Computed values

Calculations on Ca3Cu2Ge2P4 (P-3m1) with r²SCAN+rVV10 yield a bulk elastic modulus of 57 GPa. With DFT-HSE06, we obtain for Ba2SrMoO6 (P21/c) a calculated direct band gap of 3.69 eV and a calculated energy gap including spin-orbit interaction of 3.61 eV. With r²SCAN+U, we obtain for Co2Ti3V(PO4)6 (P1) an electron band mass of 23.00 m₀. Calculations on Sr2HfIrO6 (C2/m) with DFT-r2SCAN yield a magnetic moment per atom of 0.10 μB/atom. With r²SCAN with HSE06 band edges, we obtain for F_O in Ba8In8O19 (Cm) (Wyckoff position 4b at (0.28, 0.39, 0.22), most favourable chemical potential limit for the defect) (remark: further charges may be stable) a formation energy in the +1 charge state with the Fermi level at the valence band maximum of -0.97 eV and a formation energy in the -1 charge state with the Fermi level at the valence band maximum of 3.33 eV. With DFT-r2SCAN, we obtain for Y2ZrFe9 (R-3m) a mean atoms-in-molecules (AIM) charge on Y of 1.42 e, a mean atoms-in-molecules (AIM) charge on Zr of 1.53 e and a mean atoms-in-molecules (AIM) charge on Fe of -0.49 e. Calculations on LuAlNb2O8 (Cm) with SevenNet-l3i5 (machine-learned potential) yield a frequency of the lowest Γ-point optical mode (negative values denote imaginary frequencies) of 84.23 1/cm. Calculations on Pb2Ge3C (Cm) with DFT-PBEsol yield an average volume per atom of 23.8 Å³/atom. With DFT-r2SCAN, we obtain for Ti5Ru6In (Immm) a formation enthalpy of -0.72 eV per atom. With DFT-r2SCAN, we obtain for the (100) surface of NiPd2Zn3 (P4/mmm) (ending in NiPd2 over 3 Zn) a work function of 4.42 eV. With DFT-r2SCAN, we obtain for MgScGaS4 (Imma) a 11 component of the elastic stiffness tensor in Voigt notation of 141 GPa, a 12 component of the elastic stiffness tensor in Voigt notation of 43.4 GPa, a 13 component of the elastic stiffness tensor in Voigt notation of 64.6 GPa, a 22 component of the elastic stiffness tensor in Voigt notation of 146 GPa, a 23 component of the elastic stiffness tensor in Voigt notation of 59.8 GPa and a 33 component of the elastic stiffness tensor in Voigt notation of 122 GPa. With DFT-PBEsol, we obtain for TaRu5Si4 (P4/mmm) (-0.75% biaxial strain parallel to (110)) (remark: without LO-TO splitting) a top zone-centre optical mode of 466 1/cm. With DFT-r2SCAN, we obtain for SrZrWO6 (P-31c) (at 300 K) a cubic anharmonic force as a percentage of the harmonic force at classical thermal displacements of 15, a four-phonon scattering as a percentage of all scattering of heat-carrying phonons of 8 and an off-diagonal contribution to lattice thermal conductivity in percent of 10. Calculations on La2YO3 (P-3m1) (-1.2% biaxial strain parallel to (0001)) with DFT-r2SCAN yield a frequency of the lowest Γ-point optical mode (negative values denote imaginary frequencies) of 100.9 1/cm. Calculations on Y3Ga2Ge2 (C2/m) with DFT-r2SCAN yield a G of 50.0 GPa, a Young's modulus of elasticity of 124 GPa, a Poisson's ratio of 0.24, a theoretical density of 5.91 g cm⁻³, an inverse volume compressibility of 78.4 GPa and an AU of 1.0. Calculations on Mg3Au2Ge (P4/mmm) with DFT-HSE06 yield a calculated bandgap energy of 0.00 eV.